Simulation summary

## tetragonal stannous tungstate (I4_1md)
PBEsol results
remark: doubtful: the cell and its end members may not have kept one structure
SnO2–WO2 mixing energy (P42/mnm endmembers as reference): 107.6 meV per atom